Simulation summary

Within hybrid DFT (HSE06), the BaLaBi$_2$S$_6$ (011) surface (P2$_1$/c, monoclinic) (terminated by S over S, from the bulk band edges) is found to have an E$_{vac}$ − E$_{VBM}$ of 5.23 eV.